r²SCAN+rVV10 gives C6H10O6 (C2) a hole effective mass along the b axis of 1.5 m0 and a valence-band hole effective mass at an angle of 4° to a of 31 m0.
r²SCAN+rVV10 gives Cs2CdCl3F (Immm) a per-atom electron population of the occupied F(2p) states of 5.8 and a barycentre of the filled part of the F 2p band referenced to the valence band edge E_v of -1.57 eV.
DFT (r2SCAN) gives rhombohedral Ca3NiCu2Al6 (R-3m) a closest Cu–Al contact distance of 2.54 Å, a closest Ni–Al contact distance of 2.67 Å, a closest Ca–Al contact distance of 3.16 Å and a closest Ca–Cu contact distance of 3.16 Å.
r²SCAN+rVV10 with HSE06 band edges gives P-6m2 MoP(10-10)/F-43m ZnS(110) (remark: this method failed a lab check: a barrier's change between two metals on one substrate) an electron Schottky barrier of 1.59 eV and a hole Schottky barrier of 1.81 eV.